Simulation summary

Crystal; Symmetry; Case; Method; Sommerfeld coefficient [mJ/(mol K²)]
hexagonal InNiY; P63/mmc; -; PBEsol+DMFT; 5.775
hexagonal Fe3Se4; P63/m; -; PBEsol+DMFT; 63.581
tetragonal Cd2NiCo; P4/mmm; -; PBEsol+DMFT; 59.40
Pd2Ni4ZnCd5; I4/mmm; -; PBEsol+DMFT; 18.61
tetragonal GaAl2Mn; P42/mnm; -; PBEsol+DMFT; 14.372
Mo2PtCu; Pmm2; -; PBEsol+DMFT; 6.428
tetragonal RuTaHf2; P4/mmm; -; PBEsol+DMFT; 8.900
monoclinic PtNi3Rh; Cm; -; PBEsol+DMFT; 42.220
trigonal MoTa2Se2Te4; P3m1; -; PBEsol+DMFT; 20.610
cubic Ni3Hf; Pm-3m; -; PBEsol+DMFT; 4.616
rhombohedral AlGa2Ni4Lu; R-3m; biaxially strained by +0.5% in the (10-10) plane; PBEsol+DMFT; 8.848
rhombohedral Rh3PO7; R3m; keeping the Co3PO7 lattice; PBEsol+DMFT; 15.59
tetragonal MnCrV4; P4/mmm; -; PBEsol+DMFT; 16.308
NbW3; Immm; at 8 GPa; PBEsol+DMFT; 3.428
B2 GaCo; Pm-3m; -; PBEsol+DMFT; 3.758
tetragonal Pd2PtMg; P4/mmm; biaxially strained by -2% in the (001) plane; PBEsol+DMFT; 8.272